Calculated properties

* ZrTa5C2 in Pm, no. 6: r2SCAN computed E_gap 0.00 eV
* CuZr2S4 in Fd-3m, no. 227: r2SCAN phonon cutoff energy 47 meV
* C22H14N8O14 in P-1, no. 2: r2SCAN+rVV10 shifted to the HSE06 gap long-wavelength index of refraction 1.96, electronic dielectric constant 3.85, n(589 nm) 2.12, long-wavelength refractive-index anisotropy 0.583, birefringence at 589 nm 0.732, νd 5.9
* rock-salt HfB in Fm-3m: r2SCAN volume 14.0 A^3/atom
* Ca3Al2TiSi3O13F2 in P-1, no. 2: HSE06 computed E_gap 4.89 eV
* hexagonal NaO(10-10)/orthorhombic GeSe(001) stack: r2SCAN+rVV10 with HSE06 band edges VBO (NaO relative to GeSe) -1.25 eV, CBO (NaO relative to GeSe) 1.40 eV
* ZrO2 in Pca21, Cr on Zr's site, in the growth that favours it most: r2SCAN with HSE06 band edges formation energy with the Fermi level at midgap 0.73 eV
* In5Al2As3Sb4 in R3m, no. 160, at the lattice parameters of Ga5Al2As3Sb4: r2SCAN computed minimum direct band gap 0.178 eV
* Zr10Si7 (0001) surface in P-31m, no. 162, outermost layer a half layer of Zr, subsurface Zr3Si3: r2SCAN surface energy 1.76 J/m²
* Rb3TlTh2S6 in C2/m: r2SCAN+rVV10 b-axis electron effective mass 0.62 m_e, electron mass parallel to the c-axis 0.70 m_e, electron effective mass perpendicular to the bc plane 44 m_e
* CsOsHBr6 in P-1, no. 2: r2SCAN+rVV10 net magnetization 0.00 μB per atom
* lacunar spinel AlMo4S8 in F-43m, no. 216: HSE06 computed direct band gap 1.11 eV
* Cu2MgSiSe3S in Cm, no. 8, point defect Va_Se, Wyckoff 2a (0.64, 0, 0.23), at the chemical potential limit that most favors the defect: r2SCAN with HSE06 band edges formation energy with the Fermi level at midgap 2.42 eV
* melilite-type Ba2MgGe2O7, point defect Ge_Mg: HSE06 (remark: further charges may be stable) ε(2+/0) − Ev 3.80 eV, Ec − ε(2+/0) 1.71 eV
* CaPd5 (0001) surface in P6/mmm, no. 191, outermost layer CaPd2, subsurface 3 Pd: r2SCAN work function Φ 4.15 eV
* cubic La2O3 in Ia-3, no. 206, point defect Va_O, at the defect's most favorable μ limit: r2SCAN with HSE06 band edges defect formation energy at the valence band maximum (q = +2) -6.58 eV, defect formation energy at the valence band maximum (q = +1) -3.62 eV, defect formation energy at the valence band maximum (q = 0) 0.52 eV, defect formation energy at the valence band maximum (q = -1) 4.94 eV
* V6GaSb in Amm2: r2SCAN density ρ 7.19 g/cc
* LaIrAs (001) surface in I41md, no. 109, outermost layer La, subsurface As: r2SCAN work function Φ 2.44 eV
* PuS2Cl2 in C2/m: r2SCAN+rVV10 shifted to the HSE06 gap principal refractive index at 589 nm (7° from b) 1.09, principal index of refraction at λ = 589 nm with vibration direction 49° from c 2.41, 589 nm refractive index along an indicatrix axis inclined at 25° to a 2.45
* W2Mn3Si in R-3m, no. 166: r2SCAN worst-axis resistivity scaling figure of merit ρ0 × λ 27.7 ×10⁻¹⁶ Ω m²
* Y2FeSbO7 in Imma, no. 74: r2SCAN+U unsigned on-site spin magnetic moment (Fe, w/ SOC) 4.01 Bohr magnetons
* Ra3Mn2S6 in I4/mmm, no. 139: r2SCAN+rVV10 N(EF) with SOC 0.34 per eV per atom
* SbP3O4F4 in P1, on the lattice of SbAs3O4F4: HSE06+D3(BJ) minimum optical phonon frequency ω_min at the Γ point (imaginary modes negative) 38.69 cm⁻¹
* Fe2MnAl in I4mm, dilute Cu solute: r2SCAN (remark: it replaces Mn; with a chemical potential of -0.05 eV for the replaced atom) heat of solution ΔH_sol from the pure element -0.03 eV